DFT results

Crystal	Symmetry	Method	Result
BiBr3 (bismuth tribromide)	#14	r2SCAN+D3(BJ)	unit-cell volume (Z = 2) 285.6 Å³; volume per atom 35.70 Å³
Be1 Hg1 S2	#26	DFT-r2SCAN	conventional cell volume (8 atoms) 155.2 Å³
antiperovskite Y3TlC	#221	r2SCAN+rVV10	conventional cell volume 117.2 Å³; number of atoms in the cell 5
Ba2SbBr	R-3m	DFT-r2SCAN	cell volume (hexagonal axes, 12 atoms) 512.9 Å³